Calculated properties

| crystal | space group | method | remark | result |
|---|---|---|---|---|
| monoclinic NiP₂ | - | B3LYP | - | cell volume 187.7 Å³; number of formula units Z 4; volume per atom 15.64 Å³ |
| ordered In₀.₅Ga₀.₅As₀.₅Sb₀.₅ | Pmm2 | PBEsol+D3(BJ) | - | cell volume 112.2 Å³; number of atoms in the cell 4; volume per atom 28.06 Å³ |
| CrCo2PdN | P4/mmm | r²SCAN | doubtful | cell volume (Z = 1) 56.65 Å³ |
| Ba2ZnScSe5 | Cmc21 | r2SCAN+rVV10 | - | cell volume 990.0 Å³; number of atoms in the cell 36 |
| HfN | P6₃/mmc | r2SCAN+rVV10 | - | cell volume 46.13 Å³; number of atoms in the cell 4; volume per atom 11.53 Å³ |
| Zr₂Fe₃Ge | P6₃/mmc | DFT-LDA | - | cell volume 165.2 Å³; number of formula units Z 2 |
| TlIn₂N₃O₆ | C2 | rSCAN | - | cell volume 378.3 Å³; number of formula units Z 2 |
| InGa₂N₃ | I4̄m2 | r²SCAN | - | cell volume (12 atoms) 152.8 Å³; volume per atom 12.73 Å³ |
| CaScCu₂Ga₂ | P3̄m1 | N12 | - | cell volume (6 atoms) 108.5 Å³; volume per atom 18.08 Å³ |
| Al₂AsSb | R3m | r²SCAN | - | cell volume (hexagonal axes) 313.2 Å³; number of formula units Z 3; volume per atom 26.10 Å³ |
| ordered InP₀.₂₅As₀.₅Sb₀.₂₅ | I4̄ | r2SCAN+rVV10 | - | cell volume (16 atoms) 463.1 Å³; volume per atom 28.94 Å³ |
| CoNi2Al2 | Imm2 | MACE-MPA-0 (machine-learned potential) | - | cell volume (Z = 2) 120.2 Å³ |
| Ta₄Co₇Ag | C2/m | EAM (force field) | - | cell volume (24 atoms) 328.7 Å³ |
| Mg₂Rh | C2/m | SevenNet-l3i5 (machine-learned potential) | - | cell volume (6 atoms) 102.5 Å³ |
| CoWTeO₆ | P2₁2₁2 | r2SCAN+U+rVV10 | - | cell volume (Z = 2) 230.4 Å³ |
| Cd₂BeTe₃ | Cc | r2SCAN+rVV10 | - | cell volume 717.1 Å³; number of formula units Z 4 |
| Cs₂MgGe₄ | F4̄3m | r²SCAN | - | cell volume (28 atoms) 903.0 Å³; volume per atom 32.25 Å³ |
| La₂RhPt₃Ge₄ | P4̄m2 | r²SCAN | - | cell volume (10 atoms) 192.0 Å³ |
| Si₅Ge₃ | P4̄3m | r²SCAN | - | cell volume 168.1 Å³; number of formula units Z 1; volume per atom 21.01 Å³ |
| MoCr2MnAl2 | P4mm | r²SCAN | - | cell volume (Z = 1) 83.82 Å³; volume per atom 13.97 Å³ |
| Ba₂SrSi₂ | P4/mbm | r²SCAN | - | cell volume 353.6 Å³; number of atoms in the cell 10 |
| HfRh3B | Pm-3m | r²SCAN | - | cell volume 68.73 Å³; number of formula units Z 1 |
| Co₆PtNi | C2/m | PET-OMat-S (machine-learned potential) | - | cell volume (16 atoms) 184.5 Å³ |
| Ti2Ru | Cmcm | GGA-PBEsol | - | cell volume (Z = 4) 177.5 Å³; volume per atom 14.79 Å³ |